Calculated properties

- H4SnN2F2 (C2/m): DFT-LDA unit cell volume (Z = 2) 156.5 Å³, volume per atom 8.693 Å³
- In14SnBi (P4/mmm): r2SCAN meta-GGA cell volume V 430.1 Å³, number of atoms in the cell 16
- GaAlBi2 (P-4m2): WC unit-cell volume 127.4 Å³, number of formula units Z 1
- Mo2CP (P63/mmc): MACE-MPA-0 (machine-learned potential) unit-cell volume 96.67 Å³, number of atoms in the cell 8, volume per atom 12.08 Å³